## orthorhombic Pt<sub>2</sub>NiGe (Fmmm)
WC results
computed band gap E<sub>g</sub>: 0.00 eV

## trigonal LaTiSbO<sub>6</sub> (P312)
DD-r²SCANH with spin-orbit coupling results
computed band gap E<sub>g</sub>: 5.64 eV

## monoclinic CaMgLuWO<sub>6</sub> (Cm), cell parameters taken from CaMgScWO<sub>6</sub>
DFT (LDA) results
computed band gap E<sub>g</sub>: 0.00 eV

## orthorhombic BeHg<sub>2</sub>ZnTe<sub>4</sub> (Pmm2)
hybrid DFT (HSE06) results
computed band gap E<sub>g</sub>: 1.21 eV

## CaBe2PAs (I4mm), on the lattice of SrBe2PAs
PBEsol+D3(BJ) results
computed band gap E<sub>g</sub>: 0.64 eV

## tetragonal HfTiGe (P4/nmm), +2% equibiaxial strain in (110)
DFT (PBEsol) results
computed band gap E<sub>g</sub>: 0.00 eV

## orthorhombic Te<sub>2</sub>SO<sub>7</sub> (Pmn2<sub>1</sub>)
hybrid DFT (HSE06) results
computed band gap E<sub>g</sub>: 4.95 eV

## hexagonal Zr<sub>4</sub>GaSnC<sub>2</sub> (P-6m2)
HSE03 results
computed band gap E<sub>g</sub>: 0.00 eV

## tetragonal RbTl<sub>2</sub>NbSe<sub>4</sub> (I-42m), at 2 gigapascals
DFT (r2SCAN) results
computed band gap E<sub>g</sub>: 1.99 eV

## trigonal AsSeCl (P3m1)
hybrid DFT (HSE06) results
computed band gap E<sub>g</sub>: 1.68 eV

## tetragonal Hf<sub>3</sub>Ir<sub>5</sub>B<sub>2</sub> (P4/mbm)
DFT (r2SCAN) results
computed band gap E<sub>g</sub>: 0.00 eV

## rhombohedral CaLaY<sub>2</sub> (R3m)
DFT (r2SCAN) results
computed band gap E<sub>g</sub>: 0.00 eV

## monoclinic V<sub>3</sub>C<sub>2</sub> (P2<sub>1</sub>/m)
DFT (r2SCAN) results
computed band gap E<sub>g</sub>: 0.00 eV

## monoclinic NaMoSiO<sub>5</sub> (C2/c)
hybrid DFT (HSE06) results
computed band gap E<sub>g</sub>: 0.79 eV

## monoclinic CdSnZn<sub>2</sub>O<sub>4</sub> (P2/m)
hybrid DFT (HSE06) results
computed band gap E<sub>g</sub>: 0.71 eV

## monoclinic CdZn<sub>2</sub>S<sub>3</sub> (Cc)
hybrid DFT (HSE06) results
computed band gap E<sub>g</sub>: 2.77 eV